Simulation summary

Formula, Symmetry, Functional, Remark, Formation energy per atom [eV per atom]
ZnGa2O4, No. 63, rSCAN, doubtful: it includes the strain energy of another functional's geometry, -1.9
CuTaO3F, No. 2, r2SCAN+U, -, -2.5
Ba3CeTe7, Imm2, r2SCAN+rVV10, -, -1.5
GaAl2P3, No. 9, WC, doubtful: it includes the strain energy of another functional's geometry, -0.5